{"compound": "rhombohedral Nb3N2(0001) slab", "space_group": "R-3c", "system": "10.3 Å film", "method": "DFT (LDA)", "remark": "doubtful: it includes the strain energy of another functional's geometry", "surface energy [J/m2]": 3.0}
{"compound": "Pm-3m TbMg(110) on Pnma CsPbBr3(010), fit 2", "method": "r2SCAN+rVV10", "shortest distance across [Å]": 2.68, "interface dipole [eV]": -1.17}
{"compound": "rhombohedral ZnPd4CaSb2", "space_group": "R-3m", "method": "DFT-r2SCAN", "states at the Fermi level [per eV per atom]": 0.43}
{"compound": "orthorhombic Co6Mn5Ge", "space_group": "Immm", "system": "neutral missing Co atom", "method": "DFT-r2SCAN", "change of the net moment by a vacancy [μB]": 2.93}
{"compound": "cubic Nb4Ba3O12", "space_group": "Im-3m", "method": "r2SCAN with the coupling to phonons", "Sommerfeld coefficient γ in r2SCAN, with any correction for spin-orbit coupling [mJ/(mol K²)]": 10.89}
{"compound": "BiGaO3", "space_group": "R3c", "method": "DFT-r2SCAN", "electrons per atom (filled shells, Bi 6s)": 1.8, "band centre from the valence band top (filled shells, Bi 6s) [eV]": -8.08, "electrons per atom (filled shells, Bi 6p)": 1.3, "band centre from the valence band top (filled shells, Bi 6p) [eV]": -3.38, "electrons per atom (filled shells, Ga 4s)": 0.5, "band centre from the valence band top (filled shells, Ga 4s) [eV]": -6.07}
{"compound": "monoclinic calcium sulfite", "space_group": "P21/c", "method": "DFT-r2SCAN", "bulk modulus [GPa]": 70}
{"compound": "Ca2(AsO4)Cl", "space_group": "Pbcm", "system": "at 600 K", "method": "DFT-r2SCAN", "lattice thermal conductivity (a) [W/(m K)]": 1.2, "lattice thermal conductivity (b) [W/(m K)]": 1.8, "lattice thermal conductivity (c) [W/(m K)]": 1.3}
{"compound": "monoclinic HfMgSiO5", "space_group": "Cc", "method": "DFT-PBEsol", "remark": "without LO-TO splitting", "top optical phonon [cm-1]": 974}
{"compound": "Ga7AlAs8", "space_group": "F-43m", "method": "r2SCAN + SOC", "undoped Seebeck coefficient (600 K) [μV/K]": -571, "undoped Seebeck coefficient (900 K) [μV/K]": -360}
{"compound": "tetragonal Pd5ScP", "space_group": "P4/mmm", "method": "DFT-r2SCAN", "absorption of a small sphere in water (400 to 700 nm) [μm²/μm³]": 14, "absorption of a small sphere in water (700 to 1350 nm) [μm²/μm³]": 2.6}
{"compound": "trigonal hafnium molybdate", "space_group": "P-31c", "method": "r2SCAN+rVV10 and r2SCAN", "strongest infrared line [cm-1]": 767, "strongest infrared line's intensity [km/mol]": 7708, "total infrared intensity [km/mol]": 13863, "highest polar longitudinal frequency [cm-1]": 1028}